DFT results

Formula; Functional; Result
Pbcn W2C (101)/Fm-3m K2SnCl6 (111) interface; r2SCAN+rVV10; "minimum atom–atom distance between film and substrate 2.45 Å; interfacial dipole 0.21 eV"
Cmcm Hf3AlN (001)/P-4m2 AlGaAs2 (112) [zincblende (110)] interface; r2SCAN+rVV10; "minimum atom–atom distance between film and substrate 2.61 Å; interfacial dipole -0.517 eV"
I4mm Pb2ZrTiO6 (100) [perovskite (110)]/Pnma LaLuO3 (100) interface; r2SCAN+rVV10; minimum atom–atom distance between film and substrate 1.98 Å
P-4m2 AlGaAs2 (001) [zincblende (100)]/F-43m ZnSe (100) interface, fit 2; r2SCAN+rVV10; d_min across the interface 2.39 Å
I41md NbP(101) on Ibam SiSe2(010); r2SCAN+rVV10; "minimum atom–atom distance between film and substrate 2.59 Å; interfacial dipole -0.19 eV"
Pm-3m TbHg (110)/P21/c As2Se3 (010) interface; r2SCAN+rVV10; "minimum atom–atom distance between film and substrate 2.74 Å; interfacial dipole -0.90 eV"
P63/mmc NbSe2 (0001)/Pnma TlF3 (010) interface; r2SCAN+rVV10; "minimum atom–atom distance between film and substrate 2.90 Å; interfacial dipole -1.84 eV"
Imm2 Cu2SnTe3 (010)/F-43m LuNiSb (110) interface; r2SCAN+rVV10; "minimum atom–atom distance between film and substrate 2.59 Å; interfacial dipole 0.690 eV"
P213 PtAl (100)/I41md NbAs (001) interface; r2SCAN+rVV10; minimum atom–atom distance between film and substrate 2.68 Å
Fm-3m Cu (111)/Pnma SnS (100) interface; r2SCAN+rVV10; "minimum atom–atom distance between film and substrate 2.55 Å; interfacial dipole 0.89 eV"
Pm-3m NiAl (110)/P-3m1 Mg3Sb2 (10-11) interface; r2SCAN+rVV10; "minimum atom–atom distance between film and substrate 2.49 Å; interfacial dipole 1.44 eV"
Pmn21 WTe2 (001)/Pbam Ca2SnO4 (010) interface; r2SCAN+rVV10; "minimum atom–atom distance between film and substrate 2.92 Å; interfacial dipole -0.807 eV"
Fm-3m Pd (100)/Pnma AlO2H (100) interface; r2SCAN+rVV10; "minimum atom–atom distance between film and substrate 2.25 Å; interfacial dipole 1.27 eV"
P63/mmc Zn(0001) on C2/m Sb2AsS2(20-1); r2SCAN+rVV10; "minimum atom–atom distance between film and substrate 2.77 Å; interfacial dipole 0.0771 eV"
Fd-3m TiW(110) [bcc (110)] on R-3m Ba3V2O8(01-12); r2SCAN+rVV10; "minimum atom–atom distance between film and substrate 1.89 Å; interfacial dipole 2.50 eV"
R-3m PdCoO2(01-12) on C2/c Y2SiO5(10-1); r2SCAN+rVV10; "minimum atom–atom distance between film and substrate 1.92 Å; interfacial dipole 0.28 eV"